## SrMnF$_{6}$ (space group R$\bar{3}$m), (11$\bar{2}$0)-oriented surface, outermost layer 2 F, subsurface SrMnF$_{2}$, from the bulk band edges
DFT-HSE06 results
E$_{vac}$ − E$_{VBM}$: 10.83 eV

## Ba$_{2}$Ag$_{5}$BiS$_{6}$ (space group C2/m)
DFT-r2SCAN results
K/μ: 2.67
longitudinal speed of sound: 3.72 km/s
transverse speed of sound: 1.86 km/s
average sound velocity: 2.08 km/s
Debye characteristic temperature: 216 K
minimum lattice thermal conductivity κ$_{min}$: 0.50 W/(m K)